Calculated properties

Within r2SCAN+U, NaTiCl5 (P1, triclinic) is found to have a ΔE_f of -1.80 eV atom⁻¹.
KLiNb2O6 (R3m, rhombohedral) ((0001) in-plane biaxial strain of +1.6%, no out-of-plane cell relaxation) was studied in PBE, where its theoretical band-gap energy equals 2.08 eV.
Within PBE, perovskite LaPdO3 is found to have a ΔE_f of -1.93 eV atom⁻¹.
Within r²SCAN, Lu6Co23 (Fm-3m, cubic) is found to have a ΔE_f of -0.16 eV atom⁻¹.